## Pt4AuZn5 (space group P4/mmm, #123)
DFT (r2SCAN) results
Pt–Zn nearest-neighbor distance: 2.64 Å
Au–Zn nearest-neighbor distance: 2.80 Å

## Ir2Cu2Zn5 (space group P-1, #2)
DFT (r2SCAN) results
Ir–Zn nearest-neighbor distance: 2.57 Å
Cu–Zn nearest-neighbor distance: 2.58 Å

## Sc(OH)2Cl (space group P21/m, #11)
r2SCAN+rVV10 results
O–H nearest-neighbor distance: 0.97 Å
Sc–O nearest-neighbor distance: 2.16 Å
H–Cl nearest-neighbor distance: 2.44 Å

## Hf3Mn2Si4 (space group C2/m, #12)
DFT (r2SCAN) results
Mn–Si nearest-neighbor distance: 2.32 Å
Hf–Si nearest-neighbor distance: 2.68 Å

## Cs2NiPd3F12 (space group C2/m, #12)
r2SCAN+U results
Ni–F nearest-neighbor distance: 1.95 Å
Pd–F nearest-neighbor distance: 1.97 Å
Cs–F nearest-neighbor distance: 3.01 Å

## FrSr2Ta3O10 (space group P4/mmm, #123)
DFT (r2SCAN) results
Ta–O nearest-neighbor distance: 1.77 Å
Sr–O nearest-neighbor distance: 2.61 Å
Fr–O nearest-neighbor distance: 3.26 Å

## Sc2(SeO3)3·3H2O (space group R3c, #161)
DFT (r2SCAN) results
H–O nearest-neighbor distance: 0.97 Å
Se–O nearest-neighbor distance: 1.69 Å
Sc–O nearest-neighbor distance: 2.03 Å

## C6H16N2O7P2Zn (space group P-1)
r2SCAN+rVV10 results
H–O nearest-neighbor distance: 0.97 Å
N–H nearest-neighbor distance: 1.06 Å
H–C nearest-neighbor distance: 1.09 Å
P–O nearest-neighbor distance: 1.51 Å
Zn–O nearest-neighbor distance: 1.92 Å

## Hf2Rh3Al9 (space group C2/c, #15)
DFT (r2SCAN) results
Rh–Al nearest-neighbor distance: 2.46 Å
Hf–Al nearest-neighbor distance: 2.91 Å

## Sr4Ag3In (space group Pmm2, #25)
DFT (r2SCAN) results
shortest Ag–Ag distance: 2.91 Å
Ag–In nearest-neighbor distance: 2.94 Å
Sr–Ag nearest-neighbor distance: 3.31 Å
Sr–In nearest-neighbor distance: 3.41 Å

## NaMg2InF8 (space group Cmmm, #65)
DFT (r2SCAN) results
Mg–F nearest-neighbor distance: 1.97 Å
In–F nearest-neighbor distance: 2.06 Å
Na–F nearest-neighbor distance: 2.18 Å

## MgAlO(PO4) (space group P21/c, #14)
DFT (r2SCAN) results
P–O nearest-neighbor distance: 1.53 Å
Al–O nearest-neighbor distance: 1.74 Å
Mg–O nearest-neighbor distance: 2.02 Å

## Ba2LuInS5 (space group Cmc21, #36)
r2SCAN+rVV10 results
In–S nearest-neighbor distance: 2.40 Å
Lu–S nearest-neighbor distance: 2.57 Å
Ba–S nearest-neighbor distance: 3.13 Å

## Ti2MnAl (space group P4/mmm)
DFT (r2SCAN) results
Ti–Mn nearest-neighbor distance: 2.57 Å
Ti–Al nearest-neighbor distance: 2.75 Å

## Sc4Cu3Ga16 (space group P4/mmm, #123)
DFT (r2SCAN) results
Cu–Ga nearest-neighbor distance: 2.42 Å
shortest Ga–Ga distance: 2.60 Å
Sc–Ga nearest-neighbor distance: 2.90 Å

## KZn13 (space group Fm-3c, #226)
DFT (r2SCAN) results
shortest Zn–Zn distance: 2.56 Å
K–Zn nearest-neighbor distance: 3.53 Å

## LiCu5F12 (space group Cmmm)
DFT (r2SCAN) results
Cu–F nearest-neighbor distance: 1.88 Å
Li–F nearest-neighbor distance: 2.00 Å

## HgSiTe3 (space group C2/m, #12)
r2SCAN+rVV10 results
Si–Te nearest-neighbor distance: 2.52 Å
Hg–Te nearest-neighbor distance: 2.86 Å

## Sr3NiTa2O9 (space group P-3m1, #164)
r2SCAN+U results
Ta–O nearest-neighbor distance: 1.91 Å
Ni–O nearest-neighbor distance: 2.04 Å
Sr–O nearest-neighbor distance: 2.81 Å

## Pa2O2SeS2 (space group R-3m, #166)
r2SCAN+rVV10 results
Pa–O nearest-neighbor distance: 2.22 Å
Pa–S nearest-neighbor distance: 2.75 Å
O–Se nearest-neighbor distance: 3.02 Å

## VPd6Ag (space group P4/mmm)
DFT (r2SCAN) results
shortest Pd–Pd distance: 2.70 Å
V–Pd nearest-neighbor distance: 2.70 Å
Pd–Ag nearest-neighbor distance: 2.76 Å

## TlScSn2Cl8 (space group P-1, #2)
r2SCAN+rVV10 results
Sc–Cl nearest-neighbor distance: 2.45 Å
Sn–Cl nearest-neighbor distance: 2.56 Å
Tl–Cl nearest-neighbor distance: 3.13 Å

## Pd3AuB (space group Amm2)
DFT (r2SCAN) results
Pd–B nearest-neighbor distance: 2.01 Å
Au–B nearest-neighbor distance: 2.21 Å

## Hf2RhCu (space group P4/mmm, #123)
DFT (r2SCAN) results
Hf–Cu nearest-neighbor distance: 2.80 Å
Hf–Rh nearest-neighbor distance: 2.81 Å